First-principles data

1. monoclinic BaMn3O14P4 [No. 14]: HSE size of the largest magnetic moment inside any manganese atomic sphere 4.30 μB
2. tetragonal zirconium ruthenium zinc germanide (ZrRu4Zn2Ge) [No. 123]: r²SCAN n(Ge 4s) per atom summed over filled states 1.3, Ge 4s-band center vs. E_F (occupied states) -9.56 eV, n(Ge 4p) per atom summed over filled states 2.9, Ge 4p-band center vs. E_F (occupied states) -4.10 eV